Simulation summary

| Compound | Symmetry | Case | Method | Remark | Result |
|---|---|---|---|---|---|
| C7H19CoN12 | P-1, #2 | - | r2SCAN+rVV10 | - | hull distance 235 meV/atom; cohesive energy per atom 4.15 eV/atom; D_calc 1.67 g/cm3 |
| Na3P(0001) (P63/mmc)/InP(111)B (F-43m) interface | - | - | r2SCAN+rVV10 with HSE06 band edges | - | barrier height for holes going from the film to the substrate 0.58 eV; barrier height for electrons going from the substrate to the film 0.35 eV |
| ZrTiGe | P-62m, #189 | - | r²SCAN | - | shear modulus G 84.3 GPa; elastic modulus (E) 210 GPa; Poisson's ratio 0.25; D_calc 6.47 g/cm3; inverse volume compressibility 138 GPa; elastic anisotropy (universal index) 0.41 |
| NaSrRhF6 | P312, #149 | - | GGA-PBEsol | - | static εr 7.0 |
| C9H6AuClN3PS3 | P-1 | - | r2SCAN+rVV10 | - | hole mass along an axis tilted 8° from [110] 10 mₑ; hole mass 16° off the c-axis 30 mₑ |
| Fe3Co2 | P-3m1 | -4.5% biaxial strain in the (0001) plane | BEEF-vdW | - | electronic density of states near the Fermi level (within about 0.2 eV) 0.611 states/eV per atom; spin polarization near EF -53.54 %; largest single-site spin moment (m_max) 2.710 μ_B |
| Y4IrAl | F-43m, #216 | - | r²SCAN | - | imaginary dielectric function ε2 (interband only) at 0.5 eV 87; imaginary dielectric function ε2 (interband only) at 0.75 eV 47; imaginary dielectric function ε2 (interband only) at 1 eV 41; imaginary dielectric function ε2 (interband only) at 1.25 eV 32; imaginary dielectric function ε2 (interband only) at 1.5 eV 21; imaginary dielectric function ε2 (interband only) at 2 eV 16 |
| primitive tetragonal DyRh4B4 | - | - | r²SCAN | - | imaginary dielectric function ε2(633 nm) 20 |
| BiCo2O6 | P-31m, #162 | - | r2SCAN+U | - | enthalpy of formation -0.98 eV/atom |
| SrAg2PdF6 | P21/c, #14 | - | r²SCAN | - | bulk modulus B0 49 GPa |
| CaNpO4 | C2/m, #12 | - | r2SCAN+rVV10 | - | Λ50 at 300 K (phonon BTE, r2SCAN) 26.5 nm; four-phonon scattering rate of heat-carrying phonons normalized to their total rate at 300 K (Boltzmann equation, r2SCAN functional) 3.5 % |
| La8PdAl2 | C2/m, #12 | - | r²SCAN | - | theoretical energy band gap 0.00 eV |
| CsAsCl6 | F-43m, #216 | at the lattice parameters of CsVCl6 | r²SCAN | - | bulk modulus B0 8 GPa |
| 4H-SiC | P63mc, #186 | complex formed by a C self-interstitial and Sc at the Si position (C_i–Sc_Si) | r²SCAN | - | ε(0/+1) − Ev 1.21 eV; ε(−1/0) − Ev 1.69 eV; ε(−2/−1) − Ev 2.29 eV |
| Cs2FeMoS4 | Fddd, #70 | - | r2SCAN+rVV10 | - | mh* (∥ a) 0.61 mₑ; hole effective mass along the c axis 5.0 mₑ; b-axis hole mass mh,b 7.4 mₑ |
| MoPt3 | I4/mmm, #139 | - | r²SCAN | - | plasma frequency 5.52 eV; root-mean-square Fermi velocity 5.21 ×10⁵ m/s; ρλ 8.75 ×10⁻¹⁶ Ω m²; plasma frequency along the direction where it is lowest 3.99 eV; largest principal plasma frequency 6.14 eV; resistivity × MFP along the best axis 7.20 ×10⁻¹⁶ Ω m² |
| Ga4Al2BP7 | R3m, #160 | neutral Ga vacancy (V_Ga) (site 3 of 4), vs. pure elements, 56 atoms/cell | PET-OMat-S (machine-learned potential) | - | E_f 3.89 eV |
| ScZr4N | P-1, #2 | neutral interstitial H atom (H_i), 36 atoms/cell | HSE12s | - | electronic density of states near the Fermi level (within about 0.4 eV) 0.650 states/eV per atom |
| Mn23FeO32 | P-1, #2 | - | r2SCAN+U shifted to the HSE06 gap | - | zero-frequency electronic refractive index 2.18; ε_inf 4.74; index of refraction at 589 nm 2.30; optical anisotropy Δn in the long-wavelength limit 0.325; Δn(589 nm) 0.373; photon energy hν at the 1 per micron onset of direct absorption 2.65 eV |
| Pm-3m LaB6(111) on Pm-3m ThRh3(111) | - | - | r2SCAN+rVV10 | - | work of separation 4.31 J/m^2; minimum interfacial distance 2.24 Å; work function difference (film minus the substrate) 0.00468 eV |
| Sr2Pt4Zn5 | Fmmm, #69 | - | r²SCAN | - | mean atomic volume 19.5 Å³/atom |
| Hf3Mn2Zn | P4/mmm | - | r²SCAN | - | absorption cross section per unit volume of a small sphere in water from 400 to 700 nm 16 μm²/μm³; absorption cross section per unit volume of a small sphere in water from 700 to 1350 nm 7.1 μm²/μm³ |
| La5Mo4O16 | P1, #1 | - | r2SCAN+U | - | single-crystal elastic constant C24 1.0 GPa; single-crystal elastic constant C25 5.0 GPa; single-crystal elastic constant C26 -10.6 GPa; single-crystal elastic constant C34 -15.3 GPa; single-crystal elastic constant C35 4.8 GPa; single-crystal elastic constant C36 -7.1 GPa |
| RbZn(HSeO3)2Cl | P2/c, #13 | Cl vacancy (V_Cl) | HSE | further charges may be stable | ε(−1/+1) − Ev 4.31 eV; Ec − ε(−1/+1) 1.59 eV |